Simulation summary

1. CsPO<sub>2</sub>S (P2<sub>1</sub>/c): r2SCAN shifted to the HSE06 gap refractive index at long wavelengths 1.69, electronic permittivity 2.84, refractive index at 589 nm 1.71, birefringence at long wavelengths 0.031, birefringence at 589 nm 0.033, Abbe number 39
2. CuIn<sub>2</sub>S<sub>3</sub>Cl (R-3m): r2SCAN shifted to the HSE06 gap refractive index at long wavelengths 2.52, electronic permittivity 6.34, refractive index at 589 nm 2.72, birefringence at long wavelengths 0.178, birefringence at 589 nm 0.183, onset of direct absorption at 1 per μm 1.55 eV
3. Rb2KU2O7 (Cmcm): r2SCAN+U shifted to the HSE06 gap refractive index at long wavelengths 1.93, electronic permittivity 3.71, refractive index at 589 nm 1.98, birefringence at long wavelengths 0.029, birefringence at 589 nm 0.023, Abbe number 25
4. C<sub>20</sub>H<sub>12</sub>Cl<sub>2</sub>HgN<sub>2</sub> (P2/c): r2SCAN+rVV10 shifted to the HSE06 gap refractive index at long wavelengths 2.01, electronic permittivity 4.06, refractive index at 589 nm 2.25, birefringence at long wavelengths 0.181, birefringence at 589 nm 0.429, Abbe number 3.5
5. KCdScBr<sub>6</sub> (P-31c): r2SCAN+rVV10 shifted to the HSE06 gap refractive index at long wavelengths 1.84, electronic permittivity 3.40, refractive index at 589 nm 1.90, birefringence at long wavelengths 0.029, birefringence at 589 nm 0.036, Abbe number 23
6. KBeScSe<sub>3</sub> (Cmcm): r2SCAN shifted to the HSE06 gap refractive index at long wavelengths 2.34, electronic permittivity 5.49, refractive index at 589 nm 2.52, birefringence at long wavelengths 0.192, birefringence at 589 nm 0.318, onset of direct absorption at 1 per μm 2.61 eV
7. Fr<sub>3</sub>H<sub>2</sub>Cl (P-3m1): r2SCAN+rVV10 shifted to the HSE06 gap refractive index at long wavelengths 1.72, electronic permittivity 2.97, refractive index at 589 nm 1.77, birefringence at long wavelengths 0.003, birefringence at 589 nm 0.005, Abbe number 19
8. TlBiP<sub>2</sub>S<sub>7</sub> (P2<sub>1</sub>/c): r2SCAN shifted to the HSE06 gap + spin-orbit coupling refractive index at long wavelengths 2.61, electronic permittivity 6.83, refractive index at 589 nm 2.89, birefringence at long wavelengths 0.094, birefringence at 589 nm 0.160, onset of direct absorption at 1 per μm 2.49 eV
9. CuMgPtO<sub>4</sub> (Imma): r2SCAN shifted to the HSE06 gap refractive index at long wavelengths 2.19, electronic permittivity 4.81, refractive index at 589 nm 2.28, birefringence at long wavelengths 0.108, birefringence at 589 nm 0.122, Abbe number 16
10. Na<sub>3</sub>YPu<sub>2</sub>Se<sub>6</sub> (C2/m): r2SCAN+rVV10 shifted to the HSE06 gap refractive index at long wavelengths 2.32, electronic permittivity 5.36, refractive index at 589 nm 2.48, birefringence at long wavelengths 0.213, birefringence at 589 nm 0.323, onset of direct absorption at 1 per μm 2.49 eV
11. Bi<sub>2</sub>(SeO<sub>4</sub>)(TeO<sub>3</sub>)<sub>2</sub> (C2/c): r2SCAN shifted to the HSE06 gap refractive index at long wavelengths 2.05, electronic permittivity 4.20, refractive index at 589 nm 2.10, birefringence at long wavelengths 0.110, birefringence at 589 nm 0.122, Abbe number 28
12. BaInAlTe<sub>4</sub> (P4/nbm): r2SCAN shifted to the HSE06 gap + spin-orbit coupling refractive index at long wavelengths 2.64, electronic permittivity 6.95, refractive index at 589 nm 3.04, birefringence at long wavelengths 0.258, birefringence at 589 nm 0.377, onset of direct absorption at 1 per μm 1.86 eV